With DFT-PBEsol, we obtain for Ti₅Rh₄Pt (No. 123) a cell volume V (Z = 1) of 145.7 Å³.

Calculations on La₂ZnSnO₆ (No. 148) with DFT-r2SCAN yield a volume of the unit cell (hexagonal axes, 30 atoms) of 391.2 Å³.

Calculations on Mg5Al2Sn (I4/mcm) with DFT-r2SCAN yield a unit cell volume of 703.7 Å³ and a number of atoms in the cell of 32.

Calculations on Ti₅Nb (No. 47) with DFT-PBE yield a cell volume V of 104.8 Å³ and a number of atoms in the cell of 6.

With MACE-MPA-0 (machine-learned potential), we obtain for YNi (No. 63) a volume of the conventional unit cell (Z = 4) of 162.7 Å³.

Calculations on AgNbO₃ (No. 161) with SevenNet-l3i5 (machine-learned potential) yield a volume of the unit cell (hexagonal axes, Z = 6) of 386.3 Å³.

Calculations on Pd₃TeSe₅ (No. 146) with DFT (LDA) yield a unit cell volume (hexagonal axes, Z = 3) of 534.8 Å³ and a volume per atom of 19.81 Å³.

Calculations on CaCd₃Ge (No. 129) with DFT-PBEsol yield a conventional cell volume (Z = 2) of 230.9 Å³.

With r2SCAN+rVV10, we obtain for IrV₂O₇ (No. 15) a conventional cell volume (Z = 4) of 406.4 Å³.

With SevenNet-l3i5 (machine-learned potential), we obtain for MgNb2Pt9 (P4/mmm) a conventional cell volume (12 atoms) of 192.5 Å³.

Calculations on CaHg3Cl8 (Cm) with r2SCAN+rVV10 yield a volume of the unit cell (Z = 2) of 772.1 Å³.

Calculations on Cu₂Au (No. 63) with MACE-MPA-0 (machine-learned potential) yield a unit-cell volume of 170.0 Å³ and a number of formula units Z of 4.